Computed values

r2SCAN+rVV10 run on LaCu3O2(CO3) in C2/m finished: total spin moment = 0.00 μB/formula unit
r2SCAN+D4 run on (SBr3)(SO3Cl) in P3 finished: total spin moment = 0.00 μB/formula unit
r2SCAN+rVV10 run on Na12Bi4O11 in Cm finished: total spin moment = 0.00 μB/formula unit
OFR2 run on Ti3Cu4 in I4/mmm finished: total spin moment = 0.44 μB/formula unit
r2SCAN+rVV10 run on CdZn3S4 in P-43m finished: total spin moment = 0.00 μB/formula unit
r2SCAN run on TaVP4 in C2/m finished: total spin moment = 0.00 μB/formula unit
r2SCAN run on Li2IrTeSe5 in P-1 finished: total spin moment = 0.00 μB/formula unit
LDA run on WV2S2Se4 in Cm finished: total spin moment = 0.00 μB/formula unit
r2SCAN run on CaSi4O9 in C2/m finished: total spin moment = 0.00 μB/formula unit
HSEsol run on Cs2NaP7 in Cm finished: total spin moment = 0.00 μB/formula unit
r2SCAN run on NaAuGa in Imm2 finished: total spin moment = 0.00 μB/formula unit
r2SCAN run on Lu2ZrO5 in Pnma finished: total spin moment = 0.00 μB/formula unit
r2SCAN+SOC run on Ge2NiF6 in P-3 (remark: another spin order may be lower) finished: total spin moment = 2.00 μB/formula unit
r2SCAN+D4 run on C6H4N6Se2 in P-1 finished: total spin moment = 0.00 μB/formula unit
RPBE run on LiSrTiH6 in F-43m (remark: another spin order may be lower) finished: total spin moment = 1.00 μB/formula unit
r2SCAN+rVV10 run on CsLiMg2Te3 in P2221 finished: total spin moment = 0.00 μB/formula unit